DFT results

According to PBEsol, harmonic, Li7Pd (P-6m2) has a PBEsol first phonon gap edge ratio (upper/lower, 1 if gapless) of 1, a zero-point vibrational energy calculated with PBEsol of 43.9 meV/atom, a phonon entropy at 298 K calculated with the PBEsol functional of 218.4 J/(mol K) and a harmonic Cv(298 K) from PBEsol of 176.0 J/(mol K). According to PBEsol, harmonic, BiMgSrH (#156) (element: Sr) has a PBEsol first phonon gap edge ratio (upper/lower, 1 if gapless) of 1.45, a zero-point vibrational energy calculated with PBEsol of 51.0 meV/atom, a phonon entropy at 298 K calculated with the PBEsol functional of 137.2 J/(mol K), an average Sr vibrational frequency (PBEsol) of 86 1/cm, a PBEsol average force constant of strontium of 45 N/m and a single-axis r.m.s. vibration amplitude of strontium at 0 K calculated with the PBEsol functional of 0.0513 angstrom. At the PBEsol, harmonic level, B2 YZn (Pm-3m) shows a PBEsol first phonon gap edge ratio (upper/lower, 1 if gapless) of 1, a zero-point vibrational energy calculated with PBEsol of 21.0 meV/atom and a phonon entropy at 298 K calculated with the PBEsol functional of 84.0 J/(mol K). At the PBEsol, harmonic level, Ir2ZnAl (Fm-3m) (element: Zn) shows a PBEsol first phonon gap edge ratio (upper/lower, 1 if gapless) of 1.29, a zero-point vibrational energy calculated with PBEsol of 36.1 meV/atom, a phonon entropy at 298 K calculated with the PBEsol functional of 122.4 J/(mol K), an average Zn vibrational frequency (PBEsol) of 208 1/cm, a PBEsol average force constant of zinc of 176 N/m and a single-axis r.m.s. vibration amplitude of zinc at 0 K calculated with the PBEsol functional of 0.0372 angstrom. At the PBEsol, harmonic level, BeRh₂H₂ (#139) (element: H) shows a PBEsol first phonon gap edge ratio (upper/lower, 1 if gapless) of 1.47, a zero-point vibrational energy calculated with PBEsol of 73.0 meV/atom, a phonon entropy at 298 K calculated with the PBEsol functional of 94.5 J/(mol K), an average H vibrational frequency (PBEsol) of 623 1/cm, a PBEsol average force constant of hydrogen of 25 N/m and a single-axis r.m.s. vibration amplitude of hydrogen at 0 K calculated with the PBEsol functional of 0.1713 angstrom. At the PBEsol, harmonic level, ThSe (#225) (at: X) shows a PBEsol first phonon gap edge ratio (upper/lower, 1 if gapless) of 1.93, a zero-point vibrational energy calculated with PBEsol of 24.6 meV/atom, a phonon entropy at 298 K calculated with the PBEsol functional of 81.0 J/(mol K) and a lowest phonon wavenumber at the high-symmetry point X (DFT-PBEsol, imaginary values written as negative) of 27 1/cm. At the PBEsol, harmonic level, IrCaSi₃ (#107) (element: Ir) shows a PBEsol first phonon gap edge ratio (upper/lower, 1 if gapless) of 1.14, a zero-point vibrational energy calculated with PBEsol of 41.9 meV/atom, a phonon entropy at 298 K calculated with the PBEsol functional of 137.0 J/(mol K), an average Ir vibrational frequency (PBEsol) of 134 1/cm, a PBEsol average force constant of iridium of 283 N/m and a single-axis r.m.s. vibration amplitude of iridium at 0 K calculated with the PBEsol functional of 0.0292 angstrom. According to PBEsol, harmonic, Rh₂SrB₂ (#139) has a PBEsol first phonon gap edge ratio (upper/lower, 1 if gapless) of 1.39, a zero-point vibrational energy calculated with PBEsol of 55.8 meV/atom and a phonon entropy at 298 K calculated with the PBEsol functional of 120.0 J/(mol K).